filled beta-Mn-type Mo₃Ni₂N was studied in r2SCAN, where its field gradient Vzz (Mo) equals 8.62 ×10²¹ V/m², its field gradient's asymmetry (Mo) equals 0.86, its quadrupole coupling size (Mo) equals 4.59 MHz, its highest NQR line (Mo) equals 1.24 MHz, its field gradient Vzz (Ni) equals 0.37 ×10²¹ V/m² and its field gradient's asymmetry (Ni) equals 0.00.